Pd4LiP2 (No. 65) by r2SCAN => average Bader volume of Li 3.9 Å3, average Bader volume of Pd 17.9 Å3, average Bader volume of P 15.7 Å3
Ce5N4F (No. 12) by r2SCAN => average Bader volume of Ce 19.2 Å3, average Bader volume of N 14.5 Å3, average Bader volume of F 11.7 Å3
Hf3CuBi (C2/m) by r2SCAN => average Bader volume of Hf 18.4 Å3, average Bader volume of Cu 18.7 Å3, average Bader volume of Bi 31.5 Å3
In3HfF9 (Cc) by r2SCAN => average Bader volume of In 20.9 Å3, average Bader volume of Hf 9.9 Å3, average Bader volume of F 16.7 Å3
HfCaLi2Cl8 (No. 2) by r2SCAN+rVV10 => average Bader volume of Li 3.7 Å3, average Bader volume of Ca 13.4 Å3, average Bader volume of Hf 11.4 Å3, average Bader volume of Cl 33.0 Å3
Al3Cu2Mn2 (No. 65) by r2SCAN => average Bader volume of Mn 14.9 Å3, average Bader volume of Cu 16.1 Å3, average Bader volume of Al 10.9 Å3
Os2YbSi2 (No. 139) by r2SCAN => average Bader volume of Yb 14.8 Å3, average Bader volume of Os 21.9 Å3, average Bader volume of Si 12.3 Å3
Pd5LaCa4 (No. 123) by r2SCAN => average Bader volume of Ca 13.7 Å3, average Bader volume of La 21.3 Å3, average Bader volume of Pd 29.2 Å3
TlGdC2O6 (No. 15) by r2SCAN => average Bader volume of Tl 28.3 Å3, average Bader volume of Gd 14.3 Å3, average Bader volume of C 3.1 Å3, average Bader volume of O 15.0 Å3
InZnCa4 (No. 15) by r2SCAN => average Bader volume of Ca 19.2 Å3, average Bader volume of Zn 42.5 Å3, average Bader volume of In 70.8 Å3
Ru5Zr4Sc (No. 123) by r2SCAN => average Bader volume of Sc 10.2 Å3, average Bader volume of Zr 12.9 Å3, average Bader volume of Ru 21.9 Å3
CuYSrTeSe2 (No. 63) by r2SCAN+rVV10 => average Bader volume of Sr 19.9 Å3, average Bader volume of Y 15.3 Å3, average Bader volume of Cu 15.0 Å3, average Bader volume of Te 39.0 Å3, average Bader volume of Se 35.1 Å3
HfKRbS3 (No. 15) by r2SCAN+rVV10 => average Bader volume of Rb 31.0 Å3, average Bader volume of K 21.4 Å3, average Bader volume of Hf 13.8 Å3, average Bader volume of S 37.0 Å3
ZrY2N3 (No. 139) by r2SCAN => average Bader volume of Y 12.7 Å3, average Bader volume of Zr 12.2 Å3, average Bader volume of N 14.8 Å3
Ag2AuZn6 (C2/m) by r2SCAN => average Bader volume of Ag 19.1 Å3, average Bader volume of Au 21.5 Å3, average Bader volume of Zn 14.5 Å3
Ta4NiTe4 (No. 55) by r2SCAN+rVV10 => average Bader volume of Ni 13.1 Å3, average Bader volume of Ta 15.5 Å3, average Bader volume of Te 39.0 Å3